- trigonal NbMoSeTe3 in P3m1, trigonal, ε_biax = +3% in the (0001) plane, all other strains zero: r²SCAN+rVV10 (remark: doubtful: two programs disagree under rVV10) magnetic moment per atom 0.14 μB per atom
- orthorhombic Ag2CrSe2F in Pmmn, orthorhombic, ferromagnetic configuration: HSE06 magnetic moment per atom 0.50 μB per atom
- trigonal Cs3Eu2Cl9 (cesium europium chloride) in P-3m1, trigonal: r²SCAN+rVV10 magnetic moment per atom 0.86 μB per atom
- Ba3Bi2TeO9 in P-3c1: r²SCAN magnetic moment per atom 0.00 μB per atom
- rhombohedral BiFe(BO3)2 in R-3, rhombohedral: r²SCAN+U magnetic moment per atom 0.00 μB per atom
- tetragonal Mn2FeCoO4 (manganese iron cobalt oxide) in I-4, tetragonal: HSE06 (remark: not the ground state) magnetic moment per atom 2.12 μB per atom
- hexagonal Pr7Pt3 intermetallic in P63mc, hexagonal: r²SCAN (remark: 4f moments left out) magnetic moment per atom 0.00 μB per atom
- tetragonal Ba3Yb2O5Te in P4/mmm, tetragonal: r²SCAN (remark: the magnetic order is undecided) magnetic moment per atom 0.00 μB per atom
- orthorhombic ZrTiMn2Ge2 (zirconium titanium manganese germanide) in Pmc21, orthorhombic: r²SCAN magnetic moment per atom 0.01 μB per atom
- triclinic OsBr3Cl2 in P-1, triclinic: r²SCAN+rVV10 magnetic moment per atom 0.00 μB per atom
- hexagonal TiB4 (titanium boride) in P63/mmc, hexagonal: r²SCAN magnetic moment per atom 0.00 μB per atom
- orthorhombic Ni3Zn2 intermetallic in Fdd2, orthorhombic: r²SCAN magnetic moment per atom 0.00 μB per atom